UPt₄ (space group Imma) by r2SCAN => total spin moment 0.00 μB per formula unit
CeMg₅As₄ (space group C2/m) by PBE => total spin moment 1.47 μB per formula unit
SrNi2Sb4 (space group I4/mmm) by r2SCAN => total spin moment 0.00 μB per formula unit
D019 Sc₃In by r2SCAN+D4 => total spin moment 1.9 μB per formula unit
Sr2VO4 (space group P-1) by r2SCAN+U => total spin moment 0.00 μB per formula unit
PdNi₂Al (space group P4/mmm) by WC (remark: another spin order may be lower) => total spin moment 0.65 μB per formula unit
Mo4FeCoB4 (space group P4/m) by revPBE (remark: another spin order may be lower) => total spin moment 1.97 μB per formula unit
Mn2PdS4 (space group C2/m) by r2SCAN => total spin moment 0.00 μB per formula unit
TiW₃Co₈ (space group P4̄m2) by HSE12 (remark: another spin order may be lower) => total spin moment 19.55 μB per formula unit
Ir₁₁Ni₂Zn₄C₆ (space group Pmmm) by PBE (remark: another spin order may be lower) => total spin moment 1.77 μB per formula unit
Rb3Hg3Cd (space group C2/m) by r2SCAN => total spin moment 0.00 μB per formula unit
CaTi₄CN₄ (space group R3̄m) by r2SCAN => total spin moment 0.00 μB per formula unit
NiHf2S4 (space group C2/m) by r2SCAN => total spin moment 0.00 μB per formula unit
Ti4Be5Si3 (space group P2/m) by r2SCAN => total spin moment 0.00 μB per formula unit
Li8MgGe (space group P4/nmm) by PBE => total spin moment 0.00 μB per formula unit
KB₂C₄N (space group P1̄) by r2SCAN+rVV10 => total spin moment 0.00 μB per formula unit
TlNbO₄ (space group P2/c) by r2SCAN+rVV10 => total spin moment 0.00 μB per formula unit
SrLaPd₂ (space group Pmmn) by r2SCAN => total spin moment 0.00 μB per formula unit
La₂Hf₃N₆ (space group I4/mmm) by r2SCAN => total spin moment 0.00 μB per formula unit
Cu₃RuF₇ (space group Cm) by r2SCAN (remark: another spin order may be lower) => total spin moment 2.00 μB per formula unit
MgFeSi₂Te₂ (space group C2/m) by r2SCAN (remark: the magnetic order is undecided) => total spin moment 0.09 μB per formula unit
Fe₂CoNi (space group Pmmm) by WC => total spin moment 7.38 μB per formula unit
TiFe (space group Pm-3m) by r2SCAN => total spin moment 0.00 μB per formula unit
SbTe₄ (space group P2₁/m) by rev-vdW-DF2 => total spin moment 0.00 μB per formula unit